DFT results

Rh₅Ta₃ (Cmmm, #65) by r2SCAN meta-GGA -> shortest Ta–Rh distance 2.64 angstrom